{"compound": "CsAgOsCl6", "space_group": "No. 5", "method": "r2SCAN+rVV10", "cesium 5p occupation number per atom": 6.0, "band center ε_5p − E_VBM of occupied Cs states [eV]": -7.88, "silver 4d occupation number per atom": 9.9, "band center ε_4d − E_VBM of occupied Ag states [eV]": -2.21, "osmium 5d occupation number per atom": 6.0, "band center ε_5d − E_VBM of occupied Os states [eV]": -3.55}
{"compound": "BaPt4In6", "space_group": "No. 187", "method": "r²SCAN", "indium 5p occupation number per atom": 2.1, "occupied In 5p band center relative to the Fermi level [eV]": -3.63}
{"compound": "La2AlGe2", "space_group": "No. 12", "method": "r²SCAN", "germanium 4s occupation number per atom": 1.3, "occupied Ge 4s band center relative to the Fermi level [eV]": -8.67, "germanium 4p occupation number per atom": 2.9, "occupied Ge 4p band center relative to the Fermi level [eV]": -2.51}
{"compound": "Mn3Be2Si4", "space_group": "C2/c", "method": "r²SCAN", "manganese 3d occupation number per atom": 6.2, "occupied Mn 3d band center relative to the Fermi level [eV]": -1.90, "silicon 3p occupation number per atom": 2.7, "occupied Si 3p band center relative to the Fermi level [eV]": -5.00}
{"compound": "Y8Sn3GeTe4", "space_group": "No. 166", "method": "r2SCAN+rVV10", "tellurium 5p occupation number per atom": 4.6, "occupied Te 5p band center relative to the Fermi level [eV]": -3.63}
{"compound": "LiAu3TiTe4", "space_group": "No. 215", "method": "r2SCAN+rVV10", "gold 5d occupation number per atom": 9.7, "band center ε_5d − E_VBM of occupied Au states [eV]": -4.34, "titanium 3d occupation number per atom": 2.9, "band center ε_3d − E_VBM of occupied Ti states [eV]": -2.05, "tellurium 5s occupation number per atom": 1.8, "band center ε_5s − E_VBM of occupied Te states [eV]": -11.86}
{"compound": "Ba2ZrW2N6", "space_group": "No. 166", "method": "r²SCAN", "nitrogen 2p occupation number per atom": 4.2, "band center ε_2p − E_VBM of occupied N states [eV]": -2.41}
{"compound": "ScIr2SiB", "space_group": "No. 107", "method": "r²SCAN", "boron 2p occupation number per atom": 2.7, "occupied B 2p band center relative to the Fermi level [eV]": -4.63}